{"compound": "cesium orthoborate", "space_group": "P63/m", "method": "HISS", "calculated band gap [eV]": 2.6}